Simulation summary

With r2SCAN, we obtain for TiRhAl₅ [P4/mmm, No. 123] a modulus of rigidity of 73 GPa and an E of 183 GPa.
With SevenNet-0+D3(BJ) (machine-learned potential), we obtain for lithium fluorosilicate [P3̄1m, No. 162] a cell volume per atom of 9.1 Å^3/atom.
With HSE06, we obtain for Pb₄Sn₂SbAsO₁₃ [C2, No. 5] a calculated energy gap of 2.23 eV.
Calculations on WCoNi₆ [Fmmm, No. 69] with r2SCAN yield an absolute value of the spin moment μ_S at the Co site (SOC included) of 1.80 μB.
With r2SCAN+rVV10, we obtain for P6/mmm HfB2(10-11) on Imma Zn2SnO4(100) [spinel (110)] a shortest interatomic distance across the interface of 1.96 Å and an interface dipole Δ of -1.27 eV.
With WC, we obtain for SrPt₃B [P4mm, No. 99] (with the lattice vectors of CaPt₃B) a calculated energy gap of 0.00 eV.
With r2SCAN+rVV10 and r2SCAN, we obtain for InAl2As3 [Cc] a 11 component of the elastic stiffness tensor in Voigt notation of 131 GPa, a 12 component of the elastic stiffness tensor in Voigt notation of 46.2 GPa, a 13 component of the elastic stiffness tensor in Voigt notation of 37.6 GPa, a 22 component of the elastic stiffness tensor in Voigt notation of 131 GPa, a 23 component of the elastic stiffness tensor in Voigt notation of 37.6 GPa and a 33 component of the elastic stiffness tensor in Voigt notation of 139 GPa.
With r2SCAN, we obtain for Y2FeRhGa4 [Amm2] a d ln μ/d ln V of the magnetic moment μ of 0.63 and an inverse volume compressibility of 100 GPa.
Calculations on Ta on Sr's site in Sr2CoTaO6 [Fm-3m] with r2SCAN with HSE06 band edges (remark: further charges may be stable) yield a (3+/2+) triple donor level above the valence band of 2.13 eV, a (3+/2+) triple donor level below the conduction band of 1.85 eV, a (2+/+) double donor level above the valence band of 2.76 eV and a (2+/+) double donor level below the conduction band of 1.22 eV.
With r2SCAN, we obtain for PtPd [Pmmn] an intrinsic resistivity at 300 K of 11.9 μΩ-cm.
With HSE06, we obtain for AgGa₂Se₄ [P4̄2m, No. 111] an electronic DOS in a window of about ±0.4 eV centered on the Fermi energy of 0.378 states/eV per atom.
With HSE06, we obtain for MgCdGe2As4 [I-4] a calculated smallest direct band-gap energy E_g,dir of 1.11 eV and a calculated band gap with SOC of 1.05 eV.